Q: What does HSE06 give for LuAlO3 in R-3, No. 148?
A: The magnetic moment per formula unit is 0.00 μB.

Q: What does r2SCAN give for InZr4N4 in I4/mmm, No. 139?
A: The magnetic moment is 0.00 μB/formula unit.

Q: What does PBE give for tetragonal Sr2NiWO6?
A: The total spin moment per formula unit is 0.00 μB.

Q: What does PBE+U give for EuGe4Si2 in Cmcm, No. 63 (remark: another spin order may be lower)?
A: The total spin moment is 7.13 μB/formula unit.

Q: What does r2SCAN give for Zr2Se in Pnnm?
A: The net magnetic moment is 0.00 μB per formula unit.

Task: estimate the r2SCAN result for Tc2GaAlGe2 in P4mm, No. 99.
Answer: net moment per formula unit 0.00 μB

Task: estimate the LDA result for Ta2Ti2CN3 in Pm, No. 6.
Answer: total magnetic moment 0.00 μB per formula unit

Task: estimate the r2SCAN+U result for NiMn2(BO3)2 in Pnn2, No. 34.
Answer: total magnetic moment 2.00 μB per formula unit

Task: estimate the r2SCAN result for CdGaF5 in C2/c, No. 15.
Answer: net moment per formula unit 0.00 μB

Q: What does HSE06 give for In2CrTeO8 in Cmmm, No. 65 (remark: other calculations of this phase find no net moment)?
A: The net magnetic moment is 2.00 μB per formula unit.

Task: estimate the r2SCAN result for CaAg6Si2 in P4/mmm.
Answer: total spin moment 0.00 μB/formula unit

Q: What does r2SCAN give for BaS2 in C2/c, No. 15?
A: The magnetic moment is 0.00 μB per formula unit.

Q: What does r2SCAN+rVV10 give for Nb3N3Br2F in Pmmn, No. 59?
A: The total magnetic moment is 0.00 μB per formula unit.

Q: What does HSE06 give for Ni6CoPt in P-6m2, No. 187 (remark: doubtful: the cell isn't fully relaxed)?
A: The total magnetic moment per formula unit is 8.25 μB.

Task: estimate the r2SCAN result for CsAu2As in Pnma, No. 62.
Answer: total spin moment per formula unit 0.00 μB

Task: estimate the r2SCAN+rVV10 result for RbPuTeBr2 in Cmcm, No. 63.
Answer: total spin moment 5.0 μB/formula unit

Task: estimate the revPBE result for Mn3Pd in P-6m2, No. 187 (remark: doubtful; another spin order may be lower).
Answer: total spin moment 1.63 μB per formula unit

Task: estimate the r2SCAN result for La8Au2C in C2/m, No. 12.
Answer: magnetic moment 0.00 μB/formula unit

Q: What does r2SCAN give for TaPdPt2 in Pmmn, No. 59?
A: The magnetic moment is 0.00 μB per formula unit.

Q: What does r2SCAN+rVV10 give for Ag2BiIO6 in R-3?
A: The total magnetic moment is 0.00 μB/formula unit.

Q: What does PBEsol give for Mg3V2As3 in R32, No. 155 (remark: another spin order may be lower)?
A: The magnetic moment per formula unit is 4.42 μB.

Q: What does r2SCAN give for TbErH4 in P4/mmm, No. 123 (remark: 4f moments left out)?
A: The total magnetic moment is 0.00 μB/formula unit.

Q: What does r2SCAN give for Co3S4 in Fd-3m?
A: The total spin moment is 0.00 μB/formula unit.

Task: estimate the r2SCAN result for Ni5Rh6 in P-1, No. 2.
Answer: magnetic moment 8.29 μB/formula unit

Task: estimate the r2SCAN result for Ta2Mo3N2 in I4/mmm.
Answer: net moment 0.00 μB/formula unit

Task: estimate the r2SCAN+rVV10 result for Na4Bi3VSe8 in R-3m, No. 166.
Answer: magnetic moment 2.00 μB per formula unit

Task: estimate the r2SCAN result for CrMnSi2 in P21.
Answer: net moment per formula unit 2.99 μB

Q: What does PBEsol give for CrSn in P213, No. 198 (remark: not the ground state)?
A: The net magnetic moment is 1.71 μB per formula unit.

Task: estimate the r2SCAN result for Ba4Y2Cu5PdO14 in Pmmm, No. 47.
Answer: magnetic moment per formula unit 0.72 μB

Task: estimate the LDA result for CaCoPdGe2 in I-4m2, No. 119 (remark: other calculations of this phase find no net moment).
Answer: magnetic moment 0.71 μB per formula unit

Task: estimate the r2SCAN result for titanite-type CaSi2O5 in C2/c.
Answer: total magnetic moment 0.00 μB/formula unit

Q: What does BEEF-vdW give for MnRh3Pt in P21/m, No. 11 (remark: not the ground state)?
A: The total spin moment per formula unit is 2.60 μB.